## Al3Ga2P5 (R3m, no. 160)
HSE results
unit cell volume (hexagonal axes): 612.2 Å³
number of formula units Z: 3

## LiPSe2 (C2/m, no. 12)
GGA-PBE results
unit cell volume: 350.8 Å³
number of formula units Z: 4
volume per atom: 21.92 Å³

## wurtzite CuCl (P63mc)
GGA-PBEsol results
unit cell volume: 74.20 Å³
number of formula units Z: 2
volume per atom: 18.55 Å³

## ScSbTe3 (Pnma, no. 62)
r2SCAN+rVV10 results
unit cell volume: 649.0 Å³
number of atoms in the cell: 20
volume per atom: 32.45 Å³